First-principles data

ZrN [P6₃/mmc] by DFT (PBEsol) => unit cell volume 49.04 Å³, number of formula units Z 2
YAgO₂ [P6₃/mmc] by hybrid DFT (HSE06) => unit cell volume 131.9 Å³, number of atoms in the cell 8